Simulation summary

formula  space group  theory  result
Cs₂PuI₅Cl  Cm  r2SCAN+U  energy above the convex hull 27 meV per atom; density 4.68 g/cm3
Ag₂MgSnSe₄  I4̄2m  r2SCAN+rVV10  energy above the convex hull 32 meV per atom; cohesion energy 3.35 eV/atom; density 5.19 g/cm3; E_form (SOC) -0.548 eV/atom
Cs₃CoCl₇  P2₁/c  r2SCAN+U+rVV10  energy above the convex hull 85 meV per atom; density 3.54 g/cm3
Na₂Co₂TeO₆  C2/m  r2SCAN+U  energy above the convex hull 0.0 meV per atom; density 4.87 g/cm3; E_form (SOC) -1.544 eV/atom
CuV₅O₁₂  C2  r2SCAN+U  energy above the convex hull 23 meV per atom; density 3.56 g/cm3
ZnSnF₆  P3̄1c  r²SCAN  energy above the convex hull 7 meV per atom; cohesion energy 3.93 eV/atom; density 4.79 g/cm3; E_form (SOC) -2.678 eV/atom
CsNbWO6  Imma  r²SCAN  energy above the convex hull 0.0 meV per atom; cohesion energy 6.21 eV/atom; density 5.97 g/cm3; E_form (SOC) -2.630 eV/atom
K₂ZrRe₂N₆  C2/m  r²SCAN  energy above the convex hull 40 meV per atom; cohesion energy 5.28 eV/atom; density 5.41 g/cm3; E_form (SOC) -0.613 eV/atom
Ag2AlSbSe4  P1  r2SCAN+rVV10  energy above the convex hull 86 meV per atom; cohesion energy 3.35 eV/atom; density 5.56 g/cm3; E_form (SOC) -0.381 eV/atom
Tl₃Bi₂CrS₆  C2/m  r2SCAN+rVV10  energy above the convex hull 35 meV per atom; cohesion energy 3.45 eV/atom; density 7.19 g/cm3; E_form (SOC) -0.498 eV/atom
Tl₂FeSnCl₆  P1̄  r2SCAN+U+rVV10  energy above the convex hull 45 meV per atom; density 4.85 g/cm3; E_form (SOC) -1.113 eV/atom
CsSrNpCl6  P-31c  r2SCAN+U  energy above the convex hull 54 meV per atom; density 3.11 g/cm3
Na₂SrNp₂O₇  I4/mmm  r²SCAN  energy above the convex hull 90 meV per atom; cohesion energy 5.66 eV/atom; density 6.48 g/cm3; E_form (SOC) -2.977 eV/atom
CsBe₂TiF₈  P1̄  r2SCAN+U  energy above the convex hull 11 meV per atom; density 3.20 g/cm3
BaTcO₄  I4₁/a  r²SCAN  energy above the convex hull 0.0 meV per atom; cohesion energy 5.53 eV/atom; density 4.93 g/cm3
ordered Cs₀.₅Na₀.₅ZnBr₃  C2/c  r2SCAN+rVV10  energy above the convex hull 57 meV per atom; cohesion energy 2.76 eV/atom; density 3.49 g/cm3